Formula; Symmetry; Method; Result
Na2Pt; Fm-3m; DFT (LDA); volume of the unit cell (Z = 4) 285.1 Å³
MgGaF3; No. 99; DFT (r2SCAN); volume of the unit cell (5 atoms) 63.40 Å³
K2Ge2Cl3Br3; P-4m2; DFT (LDA); "volume of the unit cell 284.5 Å³; number of atoms in the cell 10; volume per atom 28.45 Å³"
Ba3Lu2S6; I4/mmm; DFT-PBEsol; "volume of the unit cell (Z = 2) 620.6 Å³; volume per atom 28.21 Å³"